DFT results

Task: estimate the BEEF-vdW result for a (111)-oriented vacancy-ordered double perovskite Rb2ZrCl6 surface (17.5 Å film).
Answer: surface ionization energy 7.25 eV